DFT results

formula; symmetry; theory; remark; result
BiNiSe; P213, no. 198; r²SCAN+rVV10; -; bulk elastic modulus 95 GPa
Nb8Ni2PdSb4; I-42m, no. 121; r2SCAN; -; "zz component of the Sb electric-field-gradient tensor in its principal axis system -3.88 ×10²¹ V/m²; quadrupole asymmetry parameter for antimony 0.36; magnitude of the Sb quadrupole coupling constant 50.9 MHz; highest-frequency Sb NQR line 14.9 MHz"
AuF4Mg; P21/c, no. 14; r2SCAN; -; computed E_gap 0.0 eV
Al2CoCrIr2V2; P-4m2, no. 115; r2SCAN; metallic, and in good metals electrons carry most of the heat; "B/G 1.79; longitudinal wave speed cL 5.95 km s⁻¹; transverse speed of sound 3.37 km s⁻¹; mean acoustic wave velocity 3.75 km s⁻¹; Debye temp. 473 K; minimum phonon thermal conductivity 1.3 W m-1 K-1"